Computed values

Cd7Zn24AlPTe31 (space group Cm, no. 8) | HSEsol | volume of the unit cell 3702 Å³ | number of formula units Z 2